Calculated properties

| Formula | Symmetry | Case | Method | Average distance d_avg from Pt to the 8 nearest atoms [Å] |
|---|---|---|---|---|
| Pt2Rh2CuAl3 | Pmm2, orthorhombic | SL with (m, n) = (2, 2) | r2SCAN meta-GGA | 2.627 |